Calculated properties

derived from HSE06 and from an estimate of the branch point (r2SCAN) gives GaIn2TlSe4 (I222) a shifted branch point energy EBP measured from the valence band edge of 0.387 eV.